According to DFT (r2SCAN), LaSbS₄ (space group No. 7) has a calculated Kane energy of the transition across the least direct gap of 0.20 eV.